1. Tl2FeBr2F2 (C2/m): r2SCAN+U+rVV10 first-neighbor distance r(Fe–F) 1.94 Å, first-neighbor distance r(Tl–F) 2.65 Å, first-neighbor distance r(Fe–Br) 2.73 Å
2. U2Ti3Si4 (P2_1/c): r²SCAN magnitude of the U spin magnetic moment with spin-orbit coupling 1.76 μ_B, net spin magnetic moment including spin–orbit interaction 0.41 μB per formula unit
3. CsAu3Se2 (P-3m1): r2SCAN+rVV10 principal EFG component V_zz at the Cs site 4.32 ×10²¹ V/m², EFG asymmetry parameter η at the Cs site 0.00, Cs NQCC (absolute value) 0.358 MHz, maximum cesium nuclear quadrupole resonance (NQR) frequency 0.077 MHz, principal EFG component V_zz at the Se site 5.11 ×10²¹ V/m², EFG asymmetry parameter η at the Se site 0.00
4. TlHfPS5 (P-1): r2SCAN+rVV10 hole effective mass m_h* at 17° to the [1−1−1] axis 1.1 m_e, hole effective mass m_h* at 24° to the [110] axis 2.5 m_e, hole effective mass m_h* at 14° to the [1−11] axis 4.1 m_e